BaLaCuSeS2 [Cmcm] | r2SCAN+rVV10 and r2SCAN | strongest infrared line 197 cm-1 | strongest infrared line's intensity 610 km/mol | total infrared intensity 1842 km/mol | highest polar longitudinal frequency 283 cm-1
intermetallic HfFeIrAl [F-43m] | r²SCAN | strongest infrared line 297 cm-1 | strongest infrared line's intensity 1191 km/mol | total infrared intensity 2363 km/mol | highest polar longitudinal frequency 321 cm-1
Sr3C3Te [P-6m2] | r²SCAN | strongest infrared line 1680 cm-1 | strongest infrared line's intensity 3618 km/mol | total infrared intensity 5947 km/mol | highest polar longitudinal frequency 1728 cm-1
InSiS3 [P-31m] | r2SCAN+rVV10 and r2SCAN | strongest infrared line 515 cm-1 | strongest infrared line's intensity 996 km/mol | total infrared intensity 1886 km/mol | highest polar longitudinal frequency 549 cm-1
Sr6P3N [R-3] | r2SCAN+rVV10 and r2SCAN | strongest infrared line 220 cm-1 | strongest infrared line's intensity 1389 km/mol | total infrared intensity 5479 km/mol | highest polar longitudinal frequency 368 cm-1
CaNiVO(PO4)2 [Pnma] | r2SCAN+U and HSE06 | strongest infrared line 980 cm-1 | strongest infrared line's intensity 1516 km/mol | total infrared intensity 11928 km/mol | highest polar longitudinal frequency 1251 cm-1
CsH2AsO4 [Fdd2] | r²SCAN | strongest infrared line 2529 cm-1 | strongest infrared line's intensity 4247 km/mol | total infrared intensity 11285 km/mol | highest polar longitudinal frequency 2663 cm-1
thallium fluoroberyllate [Pnma] | r²SCAN | strongest infrared line 788 cm-1 | strongest infrared line's intensity 650 km/mol | total infrared intensity 2550 km/mol | highest polar longitudinal frequency 864 cm-1
La4Bi2S9 [Pnma] | r2SCAN+rVV10 and r2SCAN | strongest infrared line 177 cm-1 | strongest infrared line's intensity 1270 km/mol | total infrared intensity 10023 km/mol | highest polar longitudinal frequency 327 cm-1
y-yttrium disilicate | r²SCAN | strongest infrared line 954 cm-1 | strongest infrared line's intensity 1488 km/mol | total infrared intensity 8657 km/mol | highest polar longitudinal frequency 1114 cm-1
ZnVO(SeO3)2 [P2_1/c] | r2SCAN+U and HSE06 | strongest infrared line 620 cm-1 | strongest infrared line's intensity 1542 km/mol | total infrared intensity 7470 km/mol | highest polar longitudinal frequency 1016 cm-1
Tl3ThF7 (thallium thorium fluoride) [Cmcm] | r²SCAN | strongest infrared line 309 cm-1 | strongest infrared line's intensity 612 km/mol | total infrared intensity 3542 km/mol | highest polar longitudinal frequency 473 cm-1
sodium diselenide [P6_3/mmc] | r2SCAN+rVV10 and r2SCAN | strongest infrared line 191 cm-1 | strongest infrared line's intensity 146 km/mol | total infrared intensity 380 km/mol | highest polar longitudinal frequency 222 cm-1
Bi2CoSnO6 (bismuth cobalt tin oxide) [P2_1/c] | r2SCAN+U and PBEsol+U | strongest infrared line 362 cm-1 | strongest infrared line's intensity 1350 km/mol | total infrared intensity 9852 km/mol | highest polar longitudinal frequency 592 cm-1
BaHgS2 (barium mercury sulfide) [Pmc2_1] | r2SCAN+rVV10 and r2SCAN | strongest infrared line 163 cm-1 | strongest infrared line's intensity 336 km/mol | total infrared intensity 1283 km/mol | highest polar longitudinal frequency 363 cm-1
monazite samarium phosphate | r²SCAN | strongest infrared line 1029 cm-1 | strongest infrared line's intensity 868 km/mol | total infrared intensity 4503 km/mol | highest polar longitudinal frequency 1182 cm-1